According to r²SCAN+rVV10, Ni2Pd3Te5Se5 (Cm, no. 8) has a unit cell volume (Z = 2) of 637.2 Å³. According to DFT (r2SCAN), Ti2VIr2CuGa2 (P-4m2, no. 115) has a unit cell volume of 113.1 Å³ and a number of atoms in the cell of 8. At the PET-OMat-S (machine-learned potential) level, orthorhombic BaSi2 (Pnma) shows a cell volume (Z = 8) of 713.6 Å³. According to PET-OMAD-S (machine-learned potential), ZrTiSi2 (Pmn2_1, no. 31) has a cell volume V of 127.2 Å³ and a number of formula units Z of 2.